Calculated properties

Formula & Symmetry & System & Method & Remark & Result \\
\hline
InPt$_2$Sr$_8$ & C2/m, No. 12 & - & r2SCAN meta-GGA & - & ρλ figure of merit along the worst transport axis 40.3 ×10⁻¹⁶ Ω m² \\
SnS & Cmcm & electrons & r2SCAN + spin-orbit coupling & The undoped crystal's own electrons and holes change the coefficient by 10 μV/K or more up to 10¹⁸ per cm³ at 900 K, and the second set's often at heavier doping and lower temperature too. Those values hang on the gap, and on giving electrons and holes the same relaxation time. r2SCAN usually makes a gap too narrow. HSE06 gives these bands a gap of 1.31 eV & largest ratio of power factor to scattering time at 300 K 6.3 ×10¹⁰ W/(m K² s); largest ratio of power factor to scattering time at 600 K 19 ×10¹⁰ W/(m K² s); largest ratio of power factor to scattering time at 900 K 42 ×10¹⁰ W/(m K² s) \\
Mg5Pd6P & Cmmm & - & r2SCAN meta-GGA & - & atomic volume 15.3 A^3/atom \\
MgSnAsP & Cc & electrons & r2SCAN + spin-orbit coupling & - & maximum power factor per unit relaxation time (PF/τ) for Seebeck magnitudes ≥ 100 μV/K at 300 K 1.4 ×10¹⁰ W/(m K² s) \\
Al$_2$SeS$_2$ & C2/m, No. 12 & calculated at 300 K & r2SCAN+rVV10 & - & a-axis lattice thermal conductivity of a single 100 nm grain 0.37 W/m·K; b-axis κ$_{ph}$ within one 100 nm crystallite 7.5 W/m·K; c-axis lattice thermal conductivity of a single 100 nm grain 2.8 W/m·K \\
Al$_6$GaN$_3$As$_4$ & C2/m, No. 12 & - & DFT (PBEsol) & - & E$_f$ -0.44 eV/atom \\
Pb2Ge3Si3 & Pm & - & DFT-LDA & - & density of states N(E) averaged over approximately E$_F$ ± 0.4 eV 0.130 states/eV per atom \\
Ga$_2$Y$_3$Ge$_3$ & I4cm, No. 108 & - & r2SCAN meta-GGA & - & density of electronic states at ε$_F$ 0.41 per eV per atom \\
Ga$_5$CuSc$_3$ & P-62m, No. 189 & - & r2SCAN+D3(BJ) & - & atomic volume 16.7 A^3/atom \\
Sc4AuC3 & P63/mmc & - & r2SCAN meta-GGA & - & shortest Sc–C bond length 2.20 Å; shortest Sc–Au bond length 2.97 Å \\
AlTa7N8 & Fm-3m & - & r2SCAN meta-GGA & - & shear elastic modulus 129 GPa; Young modulus 343 GPa; Poisson's ratio ν 0.33; density 14.1 g/cm³; B 338 GPa; A$_U$ 2.8 \\
Al$_2$Co$_5$SiB$_2$ & P4/mbm, No. 127 & - & r2SCAN meta-GGA & - & Co 3d electron count per atom (filled states) 8.0; normalized first moment of the occupied Co 3d projected density of states about E$_F$ -2.44 eV; Al 3p electron count per atom (filled states) 2.2; normalized first moment of the occupied Al 3p projected density of states about E$_F$ -5.26 eV; Si 3p electron count per atom (filled states) 2.9; normalized first moment of the occupied Si 3p projected density of states about E$_F$ -5.11 eV \\
GaPt$_2$Mg$_4$Si & P-6m2, No. 187 & (11-20) slab, 6.5 Å thick layer & r2SCAN+SOC & - & WF 4.11 eV \\
tetragonal bismuth oxyiodide & P4/nmm, No. 129 & (001) slab & r2SCAN+rVV10 & - & surface energy γ 0.14 J m⁻² \\
Ni$_2$Li$_7$N$_3$ & P-3m1, No. 164 & - & r2SCAN meta-GGA & - & magnetization M 0.00 μB/atom \\
YTiSbO6 & P312 & - & r2SCAN meta-GGA & - & Y 4d electron count per atom (filled states) 1.0; Y 4d-band center vs. VBM (occupied states) -2.51 eV; Ti 3d electron count per atom (filled states) 1.9; Ti 3d-band center vs. VBM (occupied states) -2.78 eV; Sb 5s electron count per atom (filled states) 0.6; Sb 5s-band center vs. VBM (occupied states) -7.24 eV \\
PdPt9 & P-6m2 & (10-11) surface & r2SCAN meta-GGA & - & surface energy γ 1.78 J m⁻² \\
V in Ni at 600 K & - & - & r2SCAN meta-GGA & - & grain boundary segregation free energy -0.190 eV; segregation energy at the most favorable site -0.264 eV; volume misfit of the solute atom 1.74 Å3 \\
CrN2 & P-6m2 & - & HSE06 + spin-orbit coupling & - & undoped conductivity σ along lattice vector a divided by scattering time τ at 300 K 0.00020 ×10¹⁸ per Ω m s; undoped conductivity σ along lattice vector a divided by scattering time τ at 600 K 0.053 ×10¹⁸ per Ω m s; undoped conductivity σ along lattice vector a divided by scattering time τ at 900 K 0.46 ×10¹⁸ per Ω m s; intrinsic c-axis conductivity per unit relaxation time (σ$_c$/τ) at T = 300 K 0.00015 ×10¹⁸ per Ω m s; intrinsic c-axis conductivity per unit relaxation time (σ$_c$/τ) at T = 600 K 0.040 ×10¹⁸ per Ω m s; intrinsic c-axis conductivity per unit relaxation time (σ$_c$/τ) at T = 900 K 0.34 ×10¹⁸ per Ω m s \\
RbCeNiS3 & Cmcm & - & r2SCAN+rVV10 & - & hole effective mass along a 3.5 m₀; m$_h$* along c 11 m₀ \\
tetragonal Ba$_2$ZrO$_4$ (110) on top of orthorhombic Sb$_2$S$_3$ (101) & - & - & r2SCAN+rVV10 & - & work of separation 0.552 J m⁻²; smallest cross-interface atomic separation 1.95 Å; interface dipole Δ -0.880 eV \\
4H-silicon carbide & P6$_3$mc, No. 186 & complex formed by As on the Si site and Ge on the Si site (As$_{\mathrm{Si}}$–Ge$_{\mathrm{Si}}$) & HSE06 hybrid DFT & - & E$_{bind}$ for p-type limit, E$_F$ = E$_v$ (energy released on pairing) 0.00 eV; E$_{bind}$ for E$_F$ = E$_v$ + E$_g$/2 (energy released on pairing) 0.00 eV; E$_{bind}$ for n-type limit, E$_F$ = E$_c$ (energy released on pairing) 0.00 eV; E$_{bind}$ for neutral pair from neutral constituents (energy released on pairing) 0.00 eV \\
H$_6$Li$_2$N$_3$Rb & Cmcm & - & r2SCAN+rVV10 & - & ⟨V$_{Bader}$⟩(Rb) 26.9 Å3; ⟨V$_{Bader}$⟩(Li) 3.1 Å3; ⟨V$_{Bader}$⟩(N) 19.7 Å3; ⟨V$_{Bader}$⟩(H) 4.6 Å3 \\
LuYTl2Te3S & Pm & - & HSE06 hybrid DFT & - & computed E$_{gap}$ 1.41 eV \\